Calculated properties

delafossite AgCrO2 (space group R-3m) by r²SCAN+U shifted to the HSE06 gap => refractive index at long wavelengths 2.41, electronic permittivity 5.82, refractive index at 589 nm 2.54, birefringence at long wavelengths 0.084, birefringence at 589 nm 0.090, Abbe number 15
Pd (111)/HfSiO4 (100) by r²SCAN+rVV10 (remark: this method failed a lab check: a work of adhesion's change between two substrates) => work of separation 1.01 J/m², work of adhesion (at most twice the metal's surface energy) 1.01 J/m², contact angle 118 degrees
β-Al0.75In0.25GaO3/β-Ga2O3 on β-Al1.25Ga0.75O3(010) by a dielectric-dependent hybrid + spin-orbit coupling (remark: this method failed a lab check: barrier for holes) => hole barrier from the first layer into the second 0.092 eV
tetragonal CoMnScGe2 (space group I-4m2, no. 119) by r2SCAN => volume 15.4 Å³/atom
monoclinic InHg2CuS4 (space group Cm, no. 8), lattice fixed to that of CuHg2InSe4 by HISS (remark: doubtful: this method may have relaxed the cell to another structure than the given one) => calculated smallest direct gap 0.964 eV
monoclinic SnLi2RbCsSe4 (space group P2, no. 3) by r2SCAN => mean electron effective mass 0.38 m_e
zinc-blende GaAs, Be_Ga-O_As complex by HSE06 (remark: the host may rearrange around Be_Ga–O_As(-2)) => metastable transition level above valence band (-1/-2) 1.00 eV, metastable transition level below conduction band (-1/-2) 0.35 eV
rhombohedral LaCaPTe (space group R3m, no. 160) by r2SCAN => mean electron effective mass 0.40 m_e
Ir (111)/NaF (001) by r²SCAN+rVV10 => spacing 3.03 Å
2H-AlAgO2, V_Al by r²SCAN with HSE06 band edges (remark: further charges may be stable) => unpaired electrons (charge -2) 1, unpaired electrons (charge -3) 0.00
Ti3CrIr2 (space group P4/mmm) by r2SCAN => net magnetic moment 0.06 μB/atom
full-Heusler TiFe2Ge by HSE06 => calculated band gap 1.78 eV